{"compound": "3R-AgAlO2", "system": "As replacing Ag (As_Ag), sublattice concentration 1/7", "method": "PBEsol", "remark": "doubtful", "total magnetization of the cell [μ_B]": 0.478}
{"compound": "Sr3SiO5", "space_group": "P4/ncc, No. 130", "system": "Sb replacing Si (Sb_Si), sublattice concentration 1/4", "method": "r2SCAN", "total magnetization of the cell [μ_B]": 1, "maximum site-projected spin moment [μ_B]": 0.245}